LDA run on TiOF (P4/mmm) finished: conventional cell volume = 30.72 Å³, number of atoms in the cell = 3
r²SCAN run on MnS (I-4m2) finished: conventional cell volume (Z = 2) = 85.35 Å³, volume per atom = 21.34 Å³
r²SCAN run on Cd3MgS2Te2 (Pm) finished: conventional cell volume = 236.6 Å³, number of atoms in the cell = 8
PBE run on thortveitite-type Mn2P2O7 (C2/m) finished: conventional cell volume (22 atoms) = 259.8 Å³, volume per atom = 11.81 Å³
r2SCAN+rVV10 run on GeBr5Cl (P1) finished: conventional cell volume (Z = 1) = 233.7 Å³, volume per atom = 33.39 Å³
PBEsol run on Sr3Hf3In2C2 (P-4m2) finished: conventional cell volume (Z = 1) = 225.9 Å³
r²SCAN run on Mn9Co4Ga11 (C2/m) finished: conventional cell volume = 1327 Å³, number of formula units Z = 4
r²SCAN run on Ra4Sr2Bi2O11 (I4/mmm) finished: conventional cell volume = 694.6 Å³, number of formula units Z = 2